Computed values

Ca2PdH4 (I4/mmm, No. 139) | r²SCAN0+SOC | cell volume V (Z = 2) 174.6 Å³